Computed values

We ran r2SCAN on CoInSc4 (space group Immm, No. 71) and found that its energy above the convex hull is 18 meV/atom, its cohesive energy (E_coh) is 4.21 eV per atom, its density of states at the Fermi energy is 0.36 per eV per atom, its γ_band is 5.10 mJ/(mol K²) and its calculated density is 4.60 g/cm^3.
When RuTe2Y6 (space group P-62m, No. 189) is calculated with r²SCAN+rVV10, the energy above the convex hull is 1 meV/atom, the cohesive energy (E_coh) is 5.03 eV per atom, the density of states at the Fermi energy is 0.80 per eV per atom, the γ_band is 16.92 mJ/(mol K²), the calculated density is 6.16 g/cm^3 and the ΔHf (incl. SOC) is -0.830 eV per atom.
When In5La4Zn3 (space group Pm, No. 6) is calculated with r2SCAN, the energy above the convex hull is 4 meV/atom, the cohesive energy (E_coh) is 3.29 eV per atom, the density of states at the Fermi energy is 0.48 per eV per atom, the γ_band is 13.4 mJ/(mol K²) and the calculated density is 6.94 g/cm^3.
We ran r²SCAN+rVV10 on La6GeSb2Te3 (space group C2/m) and found that its energy above the convex hull is 6 meV/atom, its cohesive energy (E_coh) is 5.20 eV per atom, its density of states at the Fermi energy is 0.38 per eV per atom, its γ_band is 10.8 mJ/(mol K²), its calculated density is 6.29 g/cm^3 and its ΔHf (incl. SOC) is -1.658 eV per atom.
When Ni3Pd2Pt6 (space group P-1) is calculated with r2SCAN, the energy above the convex hull is 64 meV/atom, the cohesive energy (E_coh) is 5.17 eV per atom, the density of states at the Fermi energy is 0.88 per eV per atom, the γ_band is 22.8 mJ/(mol K²), the calculated density is 16.55 g/cm^3 and the ΔHf (incl. SOC) is -0.050 eV per atom.
When LaSc (space group Cmcm) is calculated with r2SCAN, the energy above the convex hull is 70 meV/atom, the cohesive energy (E_coh) is 3.91 eV per atom, the density of states at the Fermi energy is 0.56 per eV per atom, the γ_band is 2.66 mJ/(mol K²) and the calculated density is 4.79 g/cm^3.
When Ti5Sn3B (space group P63/mcm) is calculated with r2SCAN, the energy above the convex hull is 0.0 meV/atom, the cohesive energy (E_coh) is 4.92 eV per atom, the density of states at the Fermi energy is 0.73 per eV per atom, the γ_band is 15.57 mJ/(mol K²), the calculated density is 6.55 g/cm^3 and the ΔHf (incl. SOC) is -0.540 eV per atom.
When HoZnSn2 (space group P4/nmm) is calculated with r2SCAN (remark: 4f levels left out), the energy above the convex hull is 29 meV/atom, the density of states at the Fermi energy is 0.38 per eV per atom, the γ_band is 3.60 mJ/(mol K²), the calculated density is 8.50 g/cm^3 and the ΔHf (incl. SOC) is -0.470 eV per atom.